Computed values

crystal & space group & method & result \\
\hline
orthorhombic Ti$_2$NbAl$_5$ & No. 47 & PET-OMAD-S (machine-learned potential) & unit cell volume 126.2 Å³; number of atoms in the cell 8 \\
monoclinic Fe$_8$Ti$_3$O$_{18}$ & No. 12 & hybrid DFT (HSE06) & unit cell volume (Z = 2) 711.7 Å³ \\
millerite (nickel monosulfide) & - & rVV10 & unit cell volume (hexagonal axes, Z = 9) 257.6 Å³ \\
hexagonal Ba$_3$MgH$_8$ & No. 186 & DFT (r2SCAN) & unit cell volume (Z = 2) 362.2 Å³ \\